Calculated properties

Q: What does r2SCAN give for hexagonal Na$_3$Eu$_3$AlP$_4$ (space group P6$_3$mc)?
A: The energy above the ground-state hull is 0.0 meV/atom, the crystal binding energy relative to isolated atoms is 3.46 eV per atom, the total DOS at the Fermi energy is 0.10 per eV per atom, the γ$_{bare}$ is 2.5 mJ/(mol K²) and the crystallographic density D$_x$ is 4.17 g cm⁻³.

Task: estimate the PBEsol+DMFT result for the (0001) face of rhombohedral Sc$_4$Pd$_2$Al (space group R$\bar{3}$m) (film thickness 7.3 Å).
Answer: Sommerfeld coefficient γ 15.407 mJ/(mol K²)

Q: What does r2SCAN give for hexagonal La$_3$CrAl$_3$Ge$_2$ (space group P$\bar{6}$2m)?
A: The energy above the ground-state hull is 44 meV/atom, the crystal binding energy relative to isolated atoms is 4.39 eV per atom, the total DOS at the Fermi energy is 0.22 per eV per atom, the γ$_{bare}$ is 4.77 mJ/(mol K²) and the crystallographic density D$_x$ is 5.60 g cm⁻³.

Task: estimate the r2SCAN result for chalcopyrite zinc silicon nitride (ZnSiN2).
Answer: heat capacity at 50 K and constant volume 5.6 J/(mol K), heat capacity at 100 K and constant volume 20.4 J/(mol K), heat capacity at 200 K and constant volume 44.8 J/(mol K), heat capacity at 298 K and constant volume 62.4 J/(mol K), heat capacity at 600 K and constant volume 86.4 J/(mol K) and heat capacity at 1000 K and constant volume 94.4 J/(mol K)

Task: estimate the r2SCAN result for τ-boride Zr$_2$Ni$_{21}$B$_6$.
Answer: heat capacity at 50 K and constant volume 90 J/(mol K), heat capacity at 100 K and constant volume 304 J/(mol K), heat capacity at 200 K and constant volume 531 J/(mol K), heat capacity at 298 K and constant volume 618 J/(mol K), heat capacity at 600 K and constant volume 693 J/(mol K) and heat capacity at 1000 K and constant volume 713 J/(mol K)

Task: estimate the PBEsol+DMFT result for tetragonal Cr$_8$Co (space group I4/mmm) (ε_[100] = -2.4%, uniaxial).
Answer: Sommerfeld coefficient γ 50.283 mJ/(mol K²)

Task: estimate the r2SCAN result for tetragonal Zr$_2$RuAg (space group P4/mmm).
Answer: energy above the ground-state hull 100 meV/atom, crystal binding energy relative to isolated atoms 5.46 eV per atom, total DOS at the Fermi energy 0.85 per eV per atom, γ$_{bare}$ 8.00 mJ/(mol K²) and crystallographic density D$_x$ 8.65 g cm⁻³

Task: estimate the r2SCAN result for hexagonal Y$_3$NiIn$_3$Ge$_2$ (space group P$\bar{6}$2m).
Answer: energy above the ground-state hull 31 meV/atom, crystal binding energy relative to isolated atoms 4.26 eV per atom, total DOS at the Fermi energy 0.49 per eV per atom, γ$_{bare}$ 10.35 mJ/(mol K²) and crystallographic density D$_x$ 6.96 g cm⁻³

Q: What does r2SCAN give for tetragonal Ba$_2$Zn$_3$In$_5$ (space group P$\bar{4}$m2)?
A: The energy above the ground-state hull is 56 meV/atom, the crystal binding energy relative to isolated atoms is 2.45 eV per atom, the total DOS at the Fermi energy is 0.39 per eV per atom, the γ$_{bare}$ is 9.1 mJ/(mol K²) and the crystallographic density D$_x$ is 6.50 g cm⁻³.

Q: What does r2SCAN give for orthorhombic Sc$_2$GaGe (space group Amm2)?
A: The energy above the ground-state hull is 1 meV/atom, the crystal binding energy relative to isolated atoms is 4.52 eV per atom, the total DOS at the Fermi energy is 0.61 per eV per atom, the γ$_{bare}$ is 5.76 mJ/(mol K²) and the crystallographic density D$_x$ is 4.96 g cm⁻³.

Task: estimate the r2SCAN+rVV10 result for orthorhombic TlCuTeSe$_3$ (space group Cmcm).
Answer: energy above the ground-state hull 24 meV/atom, crystal binding energy relative to isolated atoms 3.03 eV per atom, total DOS at the Fermi energy 0.32 per eV per atom, γ$_{bare}$ 4.56 mJ/(mol K²), crystallographic density D$_x$ 7.15 g cm⁻³ and formation energy E$_f$ calculated with spin–orbit coupling (SOC) -0.157 eV per atom

Q: What does r2SCAN give for orthorhombic Zr$_6$NbZn$_5$ (space group Immm)?
A: The energy above the ground-state hull is 24 meV/atom, the crystal binding energy relative to isolated atoms is 4.24 eV per atom, the total DOS at the Fermi energy is 0.88 per eV per atom, the γ$_{bare}$ is 24.8 mJ/(mol K²) and the crystallographic density D$_x$ is 7.13 g cm⁻³.